tetragonal Ga6HfNb (space group #123) | DFT-r2SCAN | Re(ε) at 633 nm 18 | optical dielectric constant (imaginary part, 633 nm) 23